First-principles data

We ran DFT-r2SCAN on Ta2Ni9Zn in P4/mmm and found that its formation energy from the elements is -0.28 eV atom⁻¹. We ran r2SCAN+U on Rb$_{2}$CrF$_{4}$ in Cmce, #64 and found that its mass per unit volume is 3.93 g/cm³. We ran DFT-PBE on Zr$_{6}$CoSb$_{2}$ in P$\bar{6}$2m, #189 and found that its bulk elastic modulus is 117 GPa. We ran DFT-PBE on GaB2N2P in P3m1 and found that its reciprocal of the direction-averaged inverse hole effective mass is 0.376 m_0. When alpha-ScO(OH) in Pnma is calculated with r2SCAN+rVV10, the mass per unit volume is 3.31 g/cm³, the formation energy ΔE$_{cp}$ relative to the most competing phases is -8 meV atom⁻¹ and the cohesive energy (E$_{coh}$) is 5.93 eV atom⁻¹. Experimentally, ScO(OH) (orthorhombic, Cmcm) has a density of 3020 kg/m³. When Be3Al2Si5C8 in R3m is calculated with DFT (LDA), the mass per unit volume is 3.11 g/cm³. When gallium(III) nitride (-3% uniaxial deformation along [0001], cell otherwise fixed) is calculated with GW (G0W0@PBE), the computed lowest direct bandgap is 3.315 eV. Measurements on unstrained GaN (wurtzite, P63mc) find a band gap of 3.39 eV (298 K). When LiInS2 in Pmc21 is calculated with DFT-r2SCAN, the lowest exciton binding energy including phonon screening is 0.0707 eV, the lowest-exciton radius r$_{exc}$ including lattice polarization is 13.9 Å, the phonon energy at which the cumulative ionic screening reaches 90% of its total is 51 meV, the relative weakening of the lowest-lying exciton's binding by ionic polarisation is 45 % and the binding energy of the direct exciton normalized to the energy of the highest-lying polar phonon modes is 1.38. We ran the Bethe-Salpeter equation for an X-ray absorption spectrum (on r2SCAN's bands) on (HF)$_{3}$(NF$_{3}$) in R3, #146 and found that its BSE absorption cross-section at the first N K-edge peak is 25.627 Mb. We ran PBE+D3(BJ) on a sheet of 1T-TiSe2 in P-3m1 (1 layer) and found that its cleaving energy is 0.56 J m⁻². We ran GW (G0W0@PBE) on cubic rubidium telluride and found that its computed lowest direct bandgap is 3.626 eV. When a 2D form of ScSbSeTe$_{2}$ in R3m, #160 (layer count 2) is calculated with PBE+D3(BJ) (remark: doubtful: the gap is so narrow that the bands may be crossed or inverted), the computed lowest direct bandgap is 0.132 eV.